First-principles data

orthorhombic Sc$_{3}$Sn$_{7}$ (Cmmm) by r2SCAN meta-GGA => R(450 nm) 66 %, R(550 nm) 65 %, R(633 nm) 66 %, R(650 nm) 66 %
monoclinic Ca$_{2}$Mg$_{3}$Pt$_{2}$In (Cm) by r2SCAN meta-GGA => R(450 nm) 50 %, R(550 nm) 55 %, R(633 nm) 67 %, R(650 nm) 67 %
SrCaNi4Si2 (P-6m2) by r2SCAN meta-GGA => R(450 nm) 48 %, R(550 nm) 45 %, R(633 nm) 49 %, R(650 nm) 51 %
rhombohedral SrZrP$_{2}$ (R3m) by r2SCAN meta-GGA => R(450 nm) 27 %, R(550 nm) 30 %, R(633 nm) 44 %, R(650 nm) 46 %
tetragonal Zr$_{2}$Pd$_{2}$CuAgIn$_{2}$ (P-4m2) by r2SCAN meta-GGA => R(450 nm) 38 %, R(550 nm) 39 %, R(633 nm) 47 %, R(650 nm) 49 %
LaScCu2Si2 (P-3m1, #164) by r2SCAN meta-GGA => R(450 nm) 42 %, R(550 nm) 51 %, R(633 nm) 46 %, R(650 nm) 45 %
tetragonal Ru$_{2}$Ir$_{3}$Zn (P4/mmm) by r2SCAN meta-GGA => R(450 nm) 69 %, R(550 nm) 68 %, R(633 nm) 70 %, R(650 nm) 71 %
CuTaNbTe4 (Pm) by r2SCAN meta-GGA => R(450 nm) 38 %, R(550 nm) 35 %, R(633 nm) 34 %, R(650 nm) 33 %
orthorhombic Y$_{2}$Rh$_{4}$Sn$_{3}$ (Cmce) by r2SCAN meta-GGA => R(450 nm) 47 %, R(550 nm) 53 %, R(633 nm) 53 %, R(650 nm) 53 %
orthorhombic YMg$_{5}$Ir$_{2}$ (Immm) by r2SCAN meta-GGA => R(450 nm) 54 %, R(550 nm) 61 %, R(633 nm) 63 %, R(650 nm) 64 %
cubic Ti$_{3}$SiN$_{4}$ (Pm-3m) by r2SCAN meta-GGA => R(450 nm) 45 %, R(550 nm) 66 %, R(633 nm) 76 %, R(650 nm) 76 %
tetragonal Ba$_{2}$Cu$_{4}$SnSb$_{3}$ (P-4m2) by r2SCAN meta-GGA => R(450 nm) 45 %, R(550 nm) 39 %, R(633 nm) 36 %, R(650 nm) 36 %
orthorhombic Rh$_{5}$Ge$_{2}$Si (Pbam) by r2SCAN meta-GGA => R(450 nm) 52 %, R(550 nm) 57 %, R(633 nm) 58 %, R(650 nm) 58 %
Pt3In2Ga2 (C2/m) by r2SCAN meta-GGA => R(450 nm) 47 %, R(550 nm) 56 %, R(633 nm) 61 %, R(650 nm) 62 %
hexagonal Sc$_{4}$GaSnC$_{2}$ (P-6m2) by r2SCAN meta-GGA => R(450 nm) 40 %, R(550 nm) 53 %, R(633 nm) 55 %, R(650 nm) 55 %
orthorhombic CeMoN$_{3}$ (Pnma) by r2SCAN meta-GGA => R(450 nm) 43 %, R(550 nm) 44 %, R(633 nm) 44 %, R(650 nm) 44 %
orthorhombic Sr$_{2}$Pd$_{4}$Zn$_{5}$ (Fmmm) by r2SCAN meta-GGA => R(450 nm) 49 %, R(550 nm) 62 %, R(633 nm) 69 %, R(650 nm) 69 %
triclinic Ca$_{2}$C$_{2}$I (P-1) by r2SCAN meta-GGA => R(450 nm) 12 %, R(550 nm) 11 %, R(633 nm) 12 %, R(650 nm) 13 %
FeRh3Ga2 (P4/mmm) by r2SCAN meta-GGA => R(450 nm) 56 %, R(550 nm) 52 %, R(633 nm) 48 %, R(650 nm) 48 %
Pd2ZnAl (Fm-3m) by r2SCAN meta-GGA => R(450 nm) 34 %, R(550 nm) 62 %, R(633 nm) 82 %, R(650 nm) 85 %
trigonal PdPtAu (P3m1) by r2SCAN meta-GGA => R(450 nm) 63 %, R(550 nm) 68 %, R(633 nm) 70 %, R(650 nm) 71 %
Mn3Rh4Sb (I4/mmm) by r2SCAN meta-GGA => R(450 nm) 44 %, R(550 nm) 52 %, R(633 nm) 51 %, R(650 nm) 51 %
orthorhombic MgPd$_{6}$Cu$_{5}$ (Immm) by r2SCAN meta-GGA => R(450 nm) 56 %, R(550 nm) 62 %, R(633 nm) 64 %, R(650 nm) 64 %
orthorhombic Zr$_{3}$RhPt$_{2}$Zn$_{2}$Al (Amm2) by r2SCAN meta-GGA => R(450 nm) 49 %, R(550 nm) 57 %, R(633 nm) 53 %, R(650 nm) 52 %